DFT results

crystal, symmetry, functional, result
W2Ni2AgAu, Imma, GGA-PBEsol, unit cell volume (Z = 4) 342.1 Å³
K2PbSnI6, P4/mmm, GGA-PBE, conventional cell volume 505.6 Å³; number of formula units Z 1
SrAs2O6, P-31m, GGA-PBEsol, conventional cell volume (9 atoms) 113.1 Å³
NaSr2CrF8, P2_1/c, r2SCAN+U, unit cell volume 663.4 Å³; number of atoms in the cell 48; volume per atom 13.82 Å³
K4Li2Y3H10, I4mm, GGA-PBE, unit cell volume (38 atoms) 711.4 Å³
Pd2BeZn, P4/mmm, GGA-PBEsol, unit cell volume (4 atoms) 49.40 Å³
RhCu2, P-3m1, optB88-vdW, volume of the unit cell 38.49 Å³; number of atoms in the cell 3
La3AgAl3Si2, P-62m, r2SCAN meta-GGA, unit-cell volume (Z = 1) 205.7 Å³
B2Al2P3As, Amm2, GGA-PBE, unit cell volume 265.8 Å³; number of atoms in the cell 16
Zn3Y2O6, R3m, GGA-PBEsol, "cell volume V (hexagonal axes, 33 atoms) 447.5 Å³; volume per atom 13.56 Å³"
Rb2CdF2Cl2, I4/mmm, vdW-DF3-opt2, unit-cell volume 328.6 Å³; number of atoms in the cell 14
SiSn, P63mc, r2SCAN meta-GGA, conventional cell volume (4 atoms) 108.7 Å³
CsAuBr2Cl6, P1, r2SCAN+rVV10, unit cell volume 309.6 Å³; number of atoms in the cell 10
CuYTe2, R3m, rVV10, volume of the conventional unit cell (hexagonal axes) 397.2 Å³; number of formula units Z 3
double perovskite Ba2NiMoO6, Fm-3m, r2SCAN+U, cell volume (Z = 4) 525.2 Å³; volume per atom 13.13 Å³
MgMnMoO4, Imm2, r2SCAN meta-GGA, unit-cell volume 313.3 Å³; number of atoms in the cell 28